According to r2SCAN+rVV10, substitutional Si on the Al site (next to 10 Al, 1 Mo and 1 Ta) in TaMoCo3Al7 (P1, no. 1) (site fraction 1/21) has an electronic DOS in a window of about ±0.4 eV centered on the Fermi energy of 0.657 states/eV per atom. According to WC, Cd substituting for Ag in AgAl7 (Fm-3m) (1 in 4) (remark: doubtful) has an electronic DOS in a window of about ±0.4 eV centered on the Fermi energy of 0.346 states/eV per atom. At the GFN1-xTB (tight binding) level, a neutral S vacancy in NbW3S2Se6 (Imm2, no. 44) (simulation box of 24 atoms) shows an electronic DOS in a window of about ±0.4 eV centered on the Fermi energy of 0.220 states/eV per atom. At the DFT (PBEsol) level, WInO4 (P21/c) shows an electronic DOS in a window of about ±0.4 eV centered on the Fermi energy of 0.398 states/eV per atom, a shear modulus (VRH average) of 77.81 GPa, a Young's modulus (Voigt–Reuss–Hill average) of 204.3 GPa, a νH of 0.313, a polycrystalline P-wave velocity of 5.868 km s⁻¹ and a speed of sound (shear waves, polycrystal) of 3.061 km s⁻¹. According to AM05, La3PdCu3 (Imm2, no. 44) has an electronic DOS in a window of about ±0.4 eV centered on the Fermi energy of 0.851 states/eV per atom. At the DFT (r2SCAN) level, ZrW2N3 (R32, no. 155) shows an electronic DOS in a window of about ±0.4 eV centered on the Fermi energy of 0.354 states/eV per atom. At the DFT (PBEsol) level, a neutral As vacancy in UAsS (P4/nmm, no. 129) (simulation box of 24 atoms) shows an electronic DOS in a window of about ±0.4 eV centered on the Fermi energy of 1.713 states/eV per atom, a spin polarization ratio near the Fermi energy of 66.42 % and a largest atomic spin magnetic moment of 1.829 μB. According to DFT-LDA, TaMoSe4 (Pmma, no. 51) has an electronic DOS in a window of about ±0.4 eV centered on the Fermi energy of 0.581 states/eV per atom. According to DFT (r2SCAN), Al6N3As2Sb (Cm, no. 8) has an electronic DOS in a window of about ±0.4 eV centered on the Fermi energy of 0.115 states/eV per atom. According to vdW-DF3-opt2, Pb2Be4S3Se3 (P3m1, no. 156) has an electronic DOS in a window of about ±0.4 eV centered on the Fermi energy of 0.236 states/eV per atom. According to DFT (r2SCAN), a neutral C-on-Ni antisite in nickel carbide (P6_322, no. 182) (simulation box of 24 atoms) has an electronic DOS in a window of about ±0.4 eV centered on the Fermi energy of 0.643 states/eV per atom. According to DFT (PBEsol), substitutional Pb on the vanadium site in L12 VPd3 (site fraction 1/8) (remark: not the ground state) has an electronic DOS in a window of about ±0.4 eV centered on the Fermi energy of 0.938 states/eV per atom, a spin polarization ratio near the Fermi energy of 66.41 %, a total spin moment ms of the cell of 7.968 μB and a largest atomic spin magnetic moment of 1.515 μB. According to r2SCAN+SOC, CrRu2MgZn (Pmmn, no. 59) (biaxially strained by +1.5% in the (100) plane) has an electronic DOS in a window of about ±0.4 eV centered on the Fermi energy of 0.694 states/eV per atom. At the MS2 level, La3PdPtGe4 (Cm, no. 8) shows an electronic DOS in a window of about ±0.4 eV centered on the Fermi energy of 0.549 states/eV per atom. At the DFT (r2SCAN) level, Nb5Ir4Zn (P4/mmm) shows an electronic DOS in a window of about ±0.4 eV centered on the Fermi energy of 0.760 states/eV per atom. At the SOGGA level, hcp cobalt (P6_3/mmc, no. 194) (90° spin spiral) shows an electronic DOS in a window of about ±0.4 eV centered on the Fermi energy of 1.661 states/eV per atom, a largest atomic spin magnetic moment of 1.293 μB and a total energy relative to the calculation initialised with parallel magnetic moments of 122.1 meV per Co atom. In the lab, Co (P63/mmc) shows an ordered moment of 1.72 μB (for Co, 0 K, neutron diffraction). According to DFT (PBEsol), BaPtSn3 (I4mm, no. 107) has an electronic DOS in a window of about ±0.4 eV centered on the Fermi energy of 0.339 states/eV per atom. According to r2SCAN+D3(BJ), Ta3ReS8 (P-6m2, no. 187) ((0001) plane strained biaxially by +4.5%, remaining dimensions unchanged) has an electronic DOS in a window of about ±0.4 eV centered on the Fermi energy of 0.597 states/eV per atom, a strain energy of 63.23 meV per atom and a mean biaxial stress (tension positive) of 11.01 GPa. At the DFT (r2SCAN) level, Ca2NiO4 (I4/mmm, no. 139) (alternating spin-up and spin-down (001) planes) shows an electronic DOS in a window of about ±0.4 eV centered on the Fermi energy of 0.717 states/eV per atom, a largest atomic spin magnetic moment of 0.350 μB and a ΔE relative to the ferromagnetic (FM) start of -1.77 meV per Ni atom. At the DFT-LDA level, Al3N2P (P3m1) (+1.5% shear strain between [0001] and [11-20]) shows an electronic DOS in a window of about ±0.4 eV centered on the Fermi energy of 0.056 states/eV per atom. According to r2SCAN+rVV10, Hf2Ta3Si4 (P21/c) has an electronic DOS in a window of about ±0.4 eV centered on the Fermi energy of 0.327 states/eV per atom. According to DFT (r2SCAN), Mo4Au3O12 (Im-3, no. 204) (biaxially strained by +2% in the (001) plane) has an electronic DOS in a window of about ±0.4 eV centered on the Fermi energy of 0.289 states/eV per atom, a strain energy of 12.54 meV per atom and a mean biaxial stress (tension positive) of 8.405 GPa. At the hybrid DFT (HSE06) level, Y3NiLiCuAl3 (P-62c, no. 190) (biaxially strained by +2.4% in the (0001) plane) shows an electronic DOS in a window of about ±0.4 eV centered on the Fermi energy of 0.555 states/eV per atom. According to OFR2, substitutional Cl on the F site (site 5 of 6) in AuAs2F12 (P-1, no. 2) (site fraction 1/24) has an electronic DOS in a window of about ±0.4 eV centered on the Fermi energy of 0.168 states/eV per atom. According to SOGGA, Y2BiTe (Fd-3m, no. 227) has an electronic DOS in a window of about ±0.4 eV centered on the Fermi energy of 0.430 states/eV per atom. According to DFT (PBEsol), a neutral Sn-on-Se antisite (next to 2 Mn, 1 Sn and 1 Zn) in MnZnSnSe4 (Imma, no. 74) (simulation box of 28 atoms) has an electronic DOS in a window of about ±0.4 eV centered on the Fermi energy of 0.394 states/eV per atom, a spin polarization ratio near the Fermi energy of 9.49 %, a total spin moment ms of the cell of 13.27 μB and a largest atomic spin magnetic moment of 3.645 μB. According to DFT (r2SCAN), Hf substituting for Zr in gamma-ZrH (P42/mmc) (12.5% Hf) has an electronic DOS in a window of about ±0.4 eV centered on the Fermi energy of 0.484 states/eV per atom. According to DFT (r2SCAN), HfNbCrN3 (C2/m, no. 12) (remark: not the ground state) has an electronic DOS in a window of about ±0.4 eV centered on the Fermi energy of 0.374 states/eV per atom, a spin polarization ratio near the Fermi energy of 18.97 % and a largest atomic spin magnetic moment of 2.829 μB. According to DFT (PBEsol), substitutional Ir on the Rh site (site 2 of 2) in La8Rh5Ag (I-4, no. 82) (site fraction 1/10) has an electronic DOS in a window of about ±0.4 eV centered on the Fermi energy of 0.623 states/eV per atom. At the DFT-LDA level, substitutional Ir on the Co site in Mn3Co (Pm-3m, no. 221) (site fraction 1/8) (remark: doubtful) shows an electronic DOS in a window of about ±0.4 eV centered on the Fermi energy of 1.358 states/eV per atom. At the hybrid DFT (HSE06) level, a neutral Y vacancy (next to 3 Ge) in Y8AuGe5 (I-4, no. 82) (simulation box of 28 atoms) shows an electronic DOS in a window of about ±0.4 eV centered on the Fermi energy of 0.383 states/eV per atom. At the DFT (PBEsol) level, NdRh6Ge4 (P-6m2, no. 187) (under 12 GPa) shows an electronic DOS in a window of about ±0.4 eV centered on the Fermi energy of 0.386 states/eV per atom.